compound & space group & functional & spin contribution to the Gd magnetic moment [μ_B] \\
\hline
monoclinic GdK$_3$F$_6$ & P2$_1$/c, #14 & DFT-PBE & 6.78 \\